Crystal; Symmetry; System; Method; Isomer shift against CaSnO3 or SnO2 (Sn) [mm/s]; Quadrupole splitting (Sn) [mm/s]; Field gradient Vzz (Sn) [×10²¹ V/m²]; Field gradient's asymmetry (Sn)
BaIrSn2; No. 63; Sn-119 Mossbauer data; r²SCAN; 1.89; -0.79; 9.18; 0.46
CaMg2Cu2Sn2; No. 166; Sn-119 Mossbauer data; r²SCAN; 1.75; -0.32; 3.85; 0.00
Sc8NiSn2; No. 12; Sn-119 Mossbauer data; r²SCAN; 1.65; -0.48; 5.80; 0.01